Calculated properties

Nb22 S6 Se5 [C2/m] by r2SCAN+rVV10 → unit cell volume (66 atoms) 1175 Å³
CaPd2B [P6222] by r²SCAN → unit cell volume 194.6 Å³, number of atoms in the cell 12
Mg16Sn8Ge8AsP31 [P1] by r2SCANh → unit cell volume 1501 Å³, number of formula units Z 1, volume per atom 23.46 Å³
NiAl4 [R-3m] by EAM (force field) → unit cell volume (hexagonal axes, Z = 3) 234.3 Å³
Cd1 Se2 Zn1 [R3m] by PBEsol → unit cell volume (hexagonal axes) 303.0 Å³, number of formula units Z 3
Ge5 Pb1 S1 Se5 [Pm] by SCAN+rVV10 → unit cell volume 280.5 Å³, number of formula units Z 1
Ca1 Cl6 H2 [C2/c] by r2SCAN+rVV10 → unit cell volume (36 atoms) 902.2 Å³
oxygen difluoride (OF2) [Pnma] by r2SCAN+D3(BJ) (remark: doubtful) → unit cell volume (12 atoms) 156.9 Å³, volume per atom 13.07 Å³